## YOF(01-12) on top of body-centered cubic W(111)
r2SCAN+rVV10 results
remark: an idealized interface; this method failed its lab check
inverse interface capacitance 1/Ci (ions relaxed): -1.3 m²/F
added EOT (electronic + ionic response): -0.4 Å